Computed values

At the DFT-PBEsol level, BaPtBi₃ in I4mm shows a unit cell volume (10 atoms) of 308.3 Å³ and a volume per atom of 30.83 Å³.
At the DFT-r2SCAN level, Ti₁₂AuGa₃ in Pmmm shows a unit cell volume of 260.2 Å³ and a number of formula units Z of 1.
According to r2SCAN+rVV10, HfZrBi₄ in I422 has a unit cell volume (12 atoms) of 313.1 Å³.
At the DFT-r2SCAN level, Ni₃PtGe₄ in Pm shows a unit cell volume of 113.0 Å³ and a number of formula units Z of 1.
According to r2SCAN+rVV10, CoMn₂O₄ in P2/m has a unit cell volume of 74.69 Å³ and a number of formula units Z of 1.
According to DFT-r2SCAN, WCr₄Ir in F4̄3m has a unit cell volume of 300.0 Å³ and a number of formula units Z of 4.
At the DFT-r2SCAN level, LaAgCd in P6̄2m shows a unit cell volume (9 atoms) of 231.1 Å³ and a volume per atom of 25.68 Å³.
According to DFT-PBEsol, HfAu₄Al in Cmmm has a unit cell volume of 205.2 Å³ and a number of formula units Z of 2.
At the rVV10 level, HfMoNiSi2 in I-4m2 shows a unit cell volume (Z = 2) of 154.3 Å³.
At the DFT-r2SCAN level, Ni5Ga3 in Cmmm shows a unit cell volume of 183.8 Å³ and a number of formula units Z of 2.
According to N12, ScAu₄Zn₃ in P4/mmm has a unit cell volume of 131.7 Å³, a number of formula units Z of 1 and a volume per atom of 16.46 Å³.
According to DFT (LDA), SnPbO₃ in Amm2 has a unit cell volume of 134.5 Å³, a number of atoms in the cell of 10 and a volume per atom of 13.45 Å³.